Within r²SCAN, CoCr4NiS8 (#216) is found to have an energy above hull of 2 meV/atom, a cohesive energy of 4.27 eV/atom and a density of 4.00 g/cm³.